Simulation summary

Crystal  Space group  Theory  Result
NiTlAsO4  R-3, #148  r2SCAN+U  mean Bader basin volume V_Bader of Tl 31.6 Å^3; mean Bader basin volume V_Bader of Ni 8.5 Å^3; mean Bader basin volume V_Bader of As 7.7 Å^3; mean Bader basin volume V_Bader of O 14.1 Å^3
Nb2K4Si8O23  P-1, #2  DFT-r2SCAN  mean Bader basin volume V_Bader of K 21.2 Å^3; mean Bader basin volume V_Bader of Nb 9.1 Å^3; mean Bader basin volume V_Bader of Si 2.8 Å^3; mean Bader basin volume V_Bader of O 17.5 Å^3
AgBrF5  P-1, #2  r2SCAN+rVV10  mean Bader basin volume V_Bader of Ag 15.6 Å^3; mean Bader basin volume V_Bader of Br 17.9 Å^3; mean Bader basin volume V_Bader of F 14.6 Å^3
IrVSi  Pnma, #62  DFT-r2SCAN  mean Bader basin volume V_Bader of V 10.3 Å^3; mean Bader basin volume V_Bader of Ir 21.7 Å^3; mean Bader basin volume V_Bader of Si 10.1 Å^3
Sn3AuRh4La2  P-4m2, #115  DFT-r2SCAN  mean Bader basin volume V_Bader of La 22.3 Å^3; mean Bader basin volume V_Bader of Rh 21.6 Å^3; mean Bader basin volume V_Bader of Au 22.3 Å^3; mean Bader basin volume V_Bader of Sn 20.4 Å^3
RuSc3  Immm, #71  DFT-r2SCAN  mean Bader basin volume V_Bader of Sc 15.6 Å^3; mean Bader basin volume V_Bader of Ru 34.7 Å^3
TiMnLi2O4  I-4m2, #119  r2SCAN+U  mean Bader basin volume V_Bader of Li 3.0 Å^3; mean Bader basin volume V_Bader of Mn 9.4 Å^3; mean Bader basin volume V_Bader of Ti 6.9 Å^3; mean Bader basin volume V_Bader of O 13.6 Å^3
WTi3  P2_1/m, #11  DFT-r2SCAN  mean Bader basin volume V_Bader of Ti 14.5 Å^3; mean Bader basin volume V_Bader of W 23.8 Å^3
Au6BaSb4  P-6, #174  DFT-r2SCAN  mean Bader basin volume V_Bader of Ba 27.2 Å^3; mean Bader basin volume V_Bader of Au 24.2 Å^3; mean Bader basin volume V_Bader of Sb 24.1 Å^3
Bi2VTi4  I4/mcm, #140  DFT-r2SCAN  mean Bader basin volume V_Bader of Ti 13.2 Å^3; mean Bader basin volume V_Bader of V 19.0 Å^3; mean Bader basin volume V_Bader of Bi 35.8 Å^3
Tl3HSe2O8  C2/m, #12  DFT-r2SCAN  mean Bader basin volume V_Bader of Tl 28.6 Å^3; mean Bader basin volume V_Bader of H 1.1 Å^3; mean Bader basin volume V_Bader of Se 8.5 Å^3; mean Bader basin volume V_Bader of O 16.4 Å^3
AgCu7  P4/mmm, #123  DFT-r2SCAN  mean Bader basin volume V_Bader of Cu 11.7 Å^3; mean Bader basin volume V_Bader of Ag 15.4 Å^3
IrY6Br10  P-1, #2  r2SCAN+rVV10  mean Bader basin volume V_Bader of Y 16.1 Å^3; mean Bader basin volume V_Bader of Ir 38.6 Å^3; mean Bader basin volume V_Bader of Br 38.6 Å^3
SnCu2BaGe  P4/nmm, #129  DFT-r2SCAN  mean Bader basin volume V_Bader of Ba 25.1 Å^3; mean Bader basin volume V_Bader of Cu 17.1 Å^3; mean Bader basin volume V_Bader of Sn 25.7 Å^3; mean Bader basin volume V_Bader of Ge 22.9 Å^3
LuLi3P2  P-3m1, #164  DFT-r2SCAN  mean Bader basin volume V_Bader of Li 3.4 Å^3; mean Bader basin volume V_Bader of Lu 14.7 Å^3; mean Bader basin volume V_Bader of P 33.9 Å^3
TiTa2Se2S4  P3m1  r2SCAN+rVV10  mean Bader basin volume V_Bader of Ti 9.6 Å^3; mean Bader basin volume V_Bader of Ta 12.8 Å^3; mean Bader basin volume V_Bader of Se 28.4 Å^3; mean Bader basin volume V_Bader of S 24.4 Å^3
Tl3SmSb2Se6  C2/m  r2SCAN+rVV10  mean Bader basin volume V_Bader of Tl 30.4 Å^3; mean Bader basin volume V_Bader of Sm 18.9 Å^3; mean Bader basin volume V_Bader of Sb 22.3 Å^3; mean Bader basin volume V_Bader of Se 31.7 Å^3
MoHoO4Br  P-1, #2  DFT-r2SCAN  mean Bader basin volume V_Bader of Ho 13.6 Å^3; mean Bader basin volume V_Bader of Mo 10.6 Å^3; mean Bader basin volume V_Bader of O 15.7 Å^3; mean Bader basin volume V_Bader of Br 35.0 Å^3
CrLiO2  Fd-3m, #227  r2SCAN+U  mean Bader basin volume V_Bader of Li 2.9 Å^3; mean Bader basin volume V_Bader of Cr 7.5 Å^3; mean Bader basin volume V_Bader of O 12.2 Å^3
MgNi5Ga2  I4/mmm  DFT-r2SCAN  mean Bader basin volume V_Bader of Mg 4.9 Å^3; mean Bader basin volume V_Bader of Ni 13.2 Å^3; mean Bader basin volume V_Bader of Ga 11.8 Å^3
La5Si2As2  Cmce, #64  r2SCAN+rVV10  mean Bader basin volume V_Bader of La 24.3 Å^3; mean Bader basin volume V_Bader of Si 29.8 Å^3; mean Bader basin volume V_Bader of As 34.0 Å^3
Sc3ZnGa  Cmcm  DFT-r2SCAN  mean Bader basin volume V_Bader of Sc 14.5 Å^3; mean Bader basin volume V_Bader of Zn 25.1 Å^3; mean Bader basin volume V_Bader of Ga 28.6 Å^3
RuGdSr2O6  C2/m, #12  DFT-r2SCAN  mean Bader basin volume V_Bader of Sr 16.8 Å^3; mean Bader basin volume V_Bader of Gd 13.8 Å^3; mean Bader basin volume V_Bader of Ru 9.7 Å^3; mean Bader basin volume V_Bader of O 13.7 Å^3
Ru5AlSi4  P4/mmm  DFT-r2SCAN  mean Bader basin volume V_Bader of Ru 16.4 Å^3; mean Bader basin volume V_Bader of Al 4.8 Å^3; mean Bader basin volume V_Bader of Si 9.5 Å^3